[HSE06] Rb3AcTa2O8 (P-3m1): theoretical band gap = 5.54 eV
[HSE06] rock salt lanthanum antimonide: theoretical band gap = 0.00 eV [observed: band gap = 0 eV (NaCl type, a metal, no gap)]